monoclinic CaPtP2 (calcium platinum phosphide) [P2/m] was studied in HSE, where its computed band gap with spin-orbit coupling equals 0.00 eV.
Within r²SCAN, L12 ZrPt3 [Pm-3m] is found to have a computed band gap with spin-orbit coupling of 0.00 eV.
tetragonal La2Ni4BiAs3 (lanthanum nickel bismuth arsenide) [P-4m2] was studied in HSE, where its computed band gap with spin-orbit coupling equals 0.00 eV.
Within r²SCAN, tetragonal Ta2FeCo9 intermetallic [P4/mmm] is found to have a computed band gap with spin-orbit coupling of 0.00 eV.
A random alloy of GeTe0.867Se0.133 [R3m] was studied in HSE, where its computed band gap with spin-orbit coupling equals 0.67 eV, its computed least direct gap equals 0.94 eV and its computed gap bowing equals -0.22 eV.
Within HSE, monoclinic Y6Te3Se2S [C2/m] is found to have a computed band gap with spin-orbit coupling of 0.00 eV.
Within r²SCANh, rhombohedral Mg15BeSn16O48 (magnesium beryllium tin oxide) [R3] is found to have a computed band gap with spin-orbit coupling of 4.28 eV, a density of 5.66 g/cm³ and an energy above competing phases of 33 meV/atom.
Within r²SCAN, trigonal Ta2W intermetallic [P-3m1] is found to have a computed band gap with spin-orbit coupling of 0.00 eV.
orthorhombic Y2NiIrIn4 intermetallic [Amm2] was studied in r²SCAN, where its computed band gap with spin-orbit coupling equals 0.00 eV.
Within r²SCAN, hexagonal Zr3Co2Au3 intermetallic [P-62m] is found to have a computed band gap with spin-orbit coupling of 0.00 eV.
Within r²SCAN, cubic NdIrSi (neodymium iridium silicide) [P213] (remark: 4f levels left out) is found to have a computed band gap with spin-orbit coupling of 0.00 eV.
monoclinic Ba2C2At [C2/c] was studied in r²SCAN+rVV10, where its computed band gap with spin-orbit coupling equals 0.00 eV.
A random alloy of InN0.967P0.033 [P63mc] was studied in HSE, where its computed band gap with spin-orbit coupling equals 0.61 eV and its computed gap bowing equals 2.67 eV.
Within r²SCAN, tetragonal Ca2PdPt3Ga4 intermetallic [P-4m2] is found to have a computed band gap with spin-orbit coupling of 0.00 eV.
tetragonal YHfAg4 intermetallic [P4/mmm] was studied in r²SCAN, where its computed band gap with spin-orbit coupling equals 0.00 eV.
triclinic Sr16Ti6IrTaO32 [P-1] was studied in r²SCANh, where its computed band gap with spin-orbit coupling equals 1.74 eV, its density equals 5.59 g/cm³ and its energy above competing phases equals -4 meV/atom.
tetragonal In4GeSb2Po [I-42m] was studied in r²SCAN+rVV10, where its computed band gap with spin-orbit coupling equals 0.00 eV.
Within HSE, a random alloy of ZrSe2.25S0.75 [P21/m] is found to have a computed band gap with spin-orbit coupling of 1.27 eV, a computed least direct gap of 1.52 eV and a computed gap bowing of 0.40 eV.
cubic Cu3Bi intermetallic [Pm-3m] was studied in r²SCAN, where its computed band gap with spin-orbit coupling equals 0.00 eV.
rhombohedral La6TeBr8 [R-3] was studied in HSE, where its computed band gap with spin-orbit coupling equals 0.00 eV.
A random alloy of Zn0.75Mg0.25Al2O4 [Fd-3m] was studied in HSE, where its computed band gap with spin-orbit coupling equals 6.22 eV and its computed gap bowing equals 0.37 eV.
Gd2CI [P63/mmc] was studied in r²SCAN, where its computed band gap with spin-orbit coupling equals 0.00 eV.
Within r²SCAN+rVV10, tetragonal OsO2Br2 [I4/mmm] is found to have a computed band gap with spin-orbit coupling of 0.00 eV.
Zr3Ni2Pt2As4 [Pm] was studied in HSE, where its computed band gap with spin-orbit coupling equals 0.00 eV.
Within HSE, a random alloy of BeTe0.892Se0.108 [F-43m] is found to have a computed band gap with spin-orbit coupling of 2.44 eV and a computed gap bowing of 0.71 eV.
cubic Ta4Ir2N (tantalum iridium nitride) [Fd-3m] was studied in r²SCAN, where its computed band gap with spin-orbit coupling equals 0.00 eV.
tetragonal HfMn2Ge2 (hafnium manganese germanide) [I4/mmm] was studied in r²SCAN, where its computed band gap with spin-orbit coupling equals 0.00 eV.
trigonal Sc2AuGa3 intermetallic [P3m1] was studied in r²SCAN, where its computed band gap with spin-orbit coupling equals 0.00 eV.
Within r²SCAN, Mo2RhIr [Pmm2] is found to have a computed band gap with spin-orbit coupling of 0.00 eV.
Within r²SCAN, hexagonal Hf2InN (hafnium indium nitride) [P63/mmc] is found to have a computed band gap with spin-orbit coupling of 0.00 eV.
Within r²SCAN, monoclinic PdAuF4 (palladium gold fluoride) [C2/c] is found to have a computed band gap with spin-orbit coupling of 0.00 eV.
monoclinic Pd8P2Te [C2/m] was studied in HSE, where its computed band gap with spin-orbit coupling equals 0.00 eV.